Simulation summary

A neutral vacant In site (Va_In) in hexagonal InHo₂ (space group #194) (under indium-rich conditions) was studied in r²SCAN, where its energy of formation with atoms fixed at their unrelaxed positions equals 3.45 eV.
Within r2SCAN with HSE06 band edges, a Re/InGaAs₂(001) Schottky contact (remark: this method failed a lab check: a barrier's change between two contacts on one III–V crystal; this method failed a lab check: a barrier's change between two nitrides or other such compounds on Si or Ge) is found to have an electron barrier height of 0.128 eV and a hole barrier height of 0.391 eV.
monoclinic SnTiF₆ (space group #15) was studied in r²SCAN, where its elastic constant C46 equals 14.3 GPa.
BaPd2Ga2Al (space group Cmcm) was studied in r²SCAN, where its EFG tensor eigenvalue V_zz for Al equals -2.03 ×10²¹ V/m², its EFG asymmetry parameter η at the Al site equals 0.84, its absolute value of the nuclear quadrupole coupling constant of aluminum equals 7.20 MHz and its highest ν_NQR(Al) equals 1.96 MHz.
monoclinic Pd₃NiLi₄O₈ (space group #12) was studied in r2SCAN+U shifted to the HSE06 gap, where its refractive index in the long-wavelength limit equals 2.59, its electronic contribution to the dielectric constant equals 6.70, its index of refraction at 589 nm equals 3.13, its long-wavelength Δn equals 0.458, its 589 nm birefringence equals 1.028 and its photon energy at which the direct absorption coefficient reaches 1 μm⁻¹ equals 2.10 eV.
a monoclinic SnPd₃Mg₆(11-2) slab (space group #15) was studied in r²SCAN, where its WF equals 3.43 eV.
Within r2SCAN+rVV10, I41/a SrAu2O4(100) on R-3m LiRhO2(0001) is found to have an ideal work of separation (W_sep) of 1.57 J m-2, a d_min (film–substrate) of 1.80 angstrom and an interfacial dipole of 3.16 eV.
Within r²SCAN, rhombohedral KTe₃O₆F (space group #148) is found to have an rms displacement of F along c at 298 K of 0.165 angstrom and a root-mean-square displacement of fluorine perpendicular to the c axis at 298 K of 0.150 angstrom.
Within r2SCAN+rVV10, glassy Zn-Hf-In-O (cation ratio Zn:Hf:In = 73:19:8) (remark: a learned potential made the glass; this method failed its lab check; its conductivities tend to be low) is found to have a thermal conductivity at 100 K from Allen-Feldman theory of 0.434 W/mK, a thermal conductivity at 150 K from Allen-Feldman theory of 0.562 W/mK, a thermal conductivity at 200 K from Allen-Feldman theory of 0.650 W/mK, a thermal conductivity at 250 K from Allen-Feldman theory of 0.711 W/mK, a thermal conductivity at 400 K from Allen-Feldman theory of 0.804 W/mK and a thermal conductivity at 500 K from Allen-Feldman theory of 0.832 W/mK.
In the lab, Hg3AsS4Cl (P63mc) shows a = 7.451, c = 9.003 Å (hexagonal). hexagonal Hg₃AsS₄Cl (space group #186) was studied in BEEF-vdW, where its lattice parameter along the a axis equals 7.643 angstrom and its lattice parameter c equals 9.870 angstrom.
orthorhombic Co₁₀MoCrW₂Ti₂ (space group #44) was studied in r²SCAN (remark: doubtful: it includes the strain energy of another functional's geometry), where its formation energy referenced to the Amm2 phases of TiWMoCo₅ and TiWCrCo₅ equals 3.959 meV/atom.
Within HSE06, orthorhombic RuAgO₃ (space group #47) is found to have a theoretical energy band gap of 0.00 eV.
trigonal ZnCd₄MgTe₆ (space group #156) was studied in LDA, where its theoretical energy band gap equals 0.62 eV.
tetragonal Sr₂TeF₂ (space group #139) was studied in r²SCAN, where its frequency of the highest polar LO mode equals 363 cm⁻¹.
orthorhombic LaTe₂S (space group #63) was studied in r2SCAN+rVV10, where its elastic constant C44 equals 16.0 GPa, its elastic constant C55 equals 56.0 GPa and its elastic constant C66 equals 15.8 GPa.
Within r²SCAN, tetragonal Sn₄CuRh₃Sr₂ (space group #115) is found to have an imaginary part of the interband dielectric function at 3 eV of 6.6 and an imaginary part of the interband dielectric function at 5 eV of 6.4.